When Sc6Ni2Sb (space group Immm) is calculated with r2SCAN, the mean Bader effective charge Q_B of Sc is 1.13 e, the mean Bader effective charge Q_B of Ni is -2.31 e and the mean Bader effective charge Q_B of Sb is -2.17 e.

When Cs3BaPb2Cl9 (space group P-3m1) is calculated with r2SCAN+rVV10, the mean Bader effective charge Q_B of Cs is 0.90 e, the mean Bader effective charge Q_B of Ba is 1.59 e, the mean Bader effective charge Q_B of Pb is 1.32 e and the mean Bader effective charge Q_B of Cl is -0.77 e.

When Rh4Ir5 (space group I4/mmm) is calculated with r2SCAN, the net magnetic moment μ is 0.0 μ_B/atom.

We ran BEEF-vdW on ZnSi (space group R-3m) and found that its density of states N(E) averaged over approximately E_F ± 0.2 eV is 0.389 states/eV per atom, its isotropically averaged Drude plasma energy is 11.24 eV, its intraband plasma frequency ω_p (E ∥ ab) is 11.78 eV, its bare c-axis plasma frequency ω_p,c is 10.08 eV, its mean ρ_0 × λ over crystal directions is 5.563 10⁻¹⁶ Ω m² and its ρλ perpendicular to the c-axis is 5.115 10⁻¹⁶ Ω m².

We ran r2SCAN on HfGaAl (space group P4/nmm) (remark: doubtful) and found that its intraband plasma frequency ω_p (E ∥ ab) is 3.787 eV.

We ran PET-OMat-S (machine-learned potential) on La2CuBiS5 (space group Ima2) and found that its lowest Γ-point phonon frequency excluding acoustic modes (imaginary reported as negative) is -42.17 cm⁻¹.

When C8H15N3O3S (space group P-1) is calculated with r2SCAN+rVV10, the electron eff. mass (4° off the (100) normal) is 4.6 m_e, the electron effective mass at 4° from the b axis is 10 m_e and the electron effective mass along a direction 4° from the reciprocal axis c* is 35 m_e.

We ran HSE06 on the (103) surface of Cu2InGaSe4 (space group I-42m) (ending in half a plane of Cu over Se, from the bulk band edges) and found that its surface electron affinity is 4.7 eV.

When Pt3Ni (space group P4/mmm) (under uniaxial strain of +0.8% in the [001] direction) is calculated with vdW-DF-C09, the net magnetic moment μ is 0.3 μ_B/atom.

When N on Al's site in Ga3AlN4 (space group Pm) is calculated with r2SCAN with HSE06 band edges, the ZPL for capture of a valence-band hole (initial charge state 0) is 1.98 eV, the relaxation energy for hole capture in charge state 0 is 0.52 eV, the mean phonon energy E_ph for capture of a hole by the 0 charge state is 65 meV, the lower bound to the Huang-Rhys S factor for hole capture at a centre in charge state 0 is 8.1, the ΔE_b (classical, nonradiative hole capture, q = 0) is 1.02 eV and the peak photon energy emitted if hole capture by the 0 charge state is radiative is 1.46 eV.

When Cmcm TiSi2(021) on Fd-3m La2Zr2O7(110) is calculated with r2SCAN+rVV10 (remark: this method failed a lab check: work of separation), the ideal work of separation (W_sep) is 0.87 J m⁻².

When amorphous 78.8SiO2–16.4Al2O3–4.8Y2O3 (mol%) is calculated with a learned potential, the density is 2.542 g/cm^3, the atomic density (N) is 69.906 atoms/nm³ and the mean cationic coordination number is 4.231.

We ran r2SCAN on Ag2S (space group Cmcm) and found that its maximum polar-mode LO frequency ω_LO is 302 cm⁻¹.

We ran r2SCAN on SrZrRh2 (space group P4/mmm) and found that its lowest Γ-point phonon frequency excluding acoustic modes (imaginary reported as negative) is 77.48 cm⁻¹.

We ran r2SCAN with HSE06 band edges on a missing Se atom in AgCuAl2Se4 (space group I-42m) and found that its ZPL for capture of a valence-band hole (initial charge state -1) is 1.06 eV, its relaxation energy for hole capture in charge state -1 is 0.06 eV, its peak photon energy emitted if hole capture by the -1 charge state is radiative is 1.00 eV and its FWHM at 300 K of the luminescence from hole capture by a centre of charge -1 is 0.13 eV.

When Sr3PtZn (space group P21/m) is calculated with r2SCAN, the unscreened plasma frequency is 3.12 eV, the Fermi-surface rms average of v_F is 3.91 ×10⁵ m/s, the ρλ is 21.9 ×10⁻¹⁶ Ω m², the lowest plasma frequency ω_p is 2.87 eV, the largest principal plasma frequency is 3.39 eV and the ρ_0λ along the best axis is 20.0 ×10⁻¹⁶ Ω m².

When FePt3 (space group R-3m) is calculated with r2SCAN, the density is 18.13 g/cm^3, the mean nearest-neighbor separation is 2.652 Å, the unit-cell parameter a is 2.751 Å, the cell length c is 26.88 Å and the avg. NN distance at the Fe site (12 neighbors) is 2.685 Å. Experimentally, FePt3 (isoferroplatinum, Pm-3m) has a density of 18.42 g/cm³ (calculated from X-ray cell).

We ran r2SCAN+rVV10 on amorphous 55.5La2O3–26.4Al2O3–18.2BaO (mol%) (remark: a learned potential made the glass) and found that its Cahill-Pohl lower limit to the thermal conductivity at 300 K is 0.74 W/mK, its Cahill–Pohl κ_min(T → ∞) is 0.81 W/mK, its compressional wave velocity is 4.59 km/s and its shear sound velocity is 2.33 km/s.

When Ta2VO6 (space group C2/m) (at 600 K) is calculated with r2SCAN+U, the κ_lat (a axis) is 2.8 W/mK, the lattice thermal conductivity along [010] is 3.5 W/mK and the κ_ph ∥ c is 2.2 W/mK.

When BaIrO5 (space group P-1) is calculated with r2SCAN+rVV10, the K_0 is 70 GPa.

We ran r2SCAN shifted to the HSE06 gap on Ca6N2Se3 (space group R-3c) and found that its refractive index in the long-wavelength limit is 2.31, its electronic dielectric constant is 5.32, its real refractive index (589 nm) is 2.45, its long-wavelength Δn is 0.031, its birefringence at 589 nm is 0.041 and its direct absorption edge (α = 1 μm⁻¹) is 3.18 eV.

We ran r2SCAN with HSE06 band edges on interstitial H in ZnBe2Se3 (space group Cc) (in the growth that favours it most) and found that its defect formation energy E^f for a mid-gap Fermi level is 2.36 eV.

We ran r2SCAN with HSE06 band edges on a missing Cu atom in stannite-type Cu2ZnGeS4 and found that its trap level E_t − E_v (0/1−) is 0.09 eV and its trap depth E_c − E_t (0/1−) is 1.55 eV.

When electrons in Tl3BiCl6 (space group P42/m) is calculated with HSE06 + SOC, the Seebeck coefficient at 900 K and a carrier concentration of 1e+18 cm⁻³ is -622 μV K⁻¹, the Seebeck coefficient at 900 K and a carrier concentration of 1e+19 cm⁻³ is -424 μV K⁻¹, the Seebeck coefficient at 900 K and a carrier concentration of 1e+20 cm⁻³ is -232 μV K⁻¹ and the Seebeck coefficient at 900 K and a carrier concentration of 1e+21 cm⁻³ is -65 μV K⁻¹.

We ran HSE06 on substitutional Cl on the Se site (3-fold site) in Ga2Se3 (space group I41md) (on 1 of 24 sublattice sites) (remark: doubtful: it includes the strain energy of another functional's geometry) and found that its substitutional energy is 1.6 eV.

When Sr2Co2O5 (space group P1) is calculated with r2SCAN+U, the E_VBM − E_VBM(opposite spin) is 0.14 eV and the absolute difference between majority- and minority-spin CBM energies is 0.55 eV.

When Y3Fe5O12 garnet is calculated with r2SCAN+U, the C33 is 269 GPa, the C44 is 75.6 GPa and the C66 is 75.6 GPa. In the lab, Y3Fe5O12 (Ia-3d) shows a C44 of 76.6 GPa (garnet, 298 K).

When ScGa3Al2 (space group Cmmm) is calculated with r2SCAN, the N_3d(E_F) of Sc in states/(eV·Sc atom) is 0.42, the N_4s(E_F) of Ga in states/(eV·Ga atom) is 0.084, the N_4p(E_F) of Ga in states/(eV·Ga atom) is 0.18 and the N_3p(E_F) of Al in states/(eV·Al atom) is 0.14.

When electrons in Ca4Bi2O9 (space group P-3c1) is calculated with r2SCAN + SOC, the max. power factor/τ (T = 300 K) is 2.9 ×10¹⁰ W/(m K² s), the max. power factor/τ (T = 600 K) is 7.4 ×10¹⁰ W/(m K² s) and the max. power factor/τ (T = 900 K) is 11 ×10¹⁰ W/(m K² s).

When Hg2CdS3 (space group Cmc21) is calculated with r2SCAN+rVV10, the formation energy per atom is -0.4 eV per atom.

When Y3Sc2Sb3 (space group P63/mcm) is calculated with r2SCAN, the formation energy per atom is -1.1 eV per atom.

We ran r2SCAN+rVV10 on monolayer ZrS3 on Td-MoTe2 and found that its unrelaxed work of adhesion is 0.275 J m⁻², its interlayer distance is 3.37 Å, its contact work function is 4.70 eV and its change in vacuum level upon adsorption of the 2D material is 0.162 eV.